DFT results

Within r2SCAN+D4, Bi2Hg6Te9 in Cm is found to have a volume of the conventional unit cell (Z = 2) of 1193 Å³ and a volume per atom of 35.09 Å³.